Simulation summary

Crystal  Symmetry  Functional  Result
MnZn2CuSe4  I-42m  r2SCAN+SOC  magnetic anisotropy energy (MAE) -0.19 meV per magnetic atom; spin magnetization 0.26 T
Fe5CrV6  Immm  r2SCAN+SOC  magnetic anisotropy energy (MAE) 0.0034 meV per magnetic atom; magnetic hardness parameter κ 0.87; upper limit of the energy product 14 kJ/m³; spin magnetization 0.26 T
MnB2  Pmmn  r2SCAN+SOC  magnetic anisotropy energy (MAE) 0.021 meV per magnetic atom
Hf2Zr6Fe  P-62m  r2SCAN+SOC  magnetic anisotropy energy (MAE) -0.11 meV per magnetic atom
V3P2  Pnma  r2SCAN+SOC  magnetic anisotropy energy (MAE) 0.0039 meV per magnetic atom